{"compound": "monoclinic Al7BN8", "space_group": "Cm", "system": "La_{Al} center, crystallographic site 4b, atomic coordinates (0.34, 0.24, 0.17)", "method": "r²SCAN with HSE06 band edges", "remark": "further charges may be stable", "transition level ε(+1/0) measured from the VBM [eV]": 1.27, "transition level ε(+1/0) measured down from the CBM [eV]": 3.82, "transition level ε(0/-1) measured from the VBM [eV]": 4.58, "transition level ε(0/-1) measured down from the CBM [eV]": 0.51, "transition level ε(-1/-2) measured from the VBM [eV]": 5.00, "transition level ε(-1/-2) measured down from the CBM [eV]": 0.09}
{"compound": "tetragonal Al2CuTi", "space_group": "P4/mmm", "method": "PET-OMat-S (machine-learned potential)", "lowest optical phonon frequency at Γ (imaginary shown as negative) [cm⁻¹]": 150.1}
{"compound": "triclinic BaCoO7P2", "space_group": "P-1", "method": "r²SCAN+U", "density [g/cc]": 4.26, "signed distance to the hull of all other phases (positive above) [meV per atom]": -9}
{"compound": "trigonal CaF6LiSc", "space_group": "P3", "method": "HSE06", "heat of formation [eV per atom]": -3.82}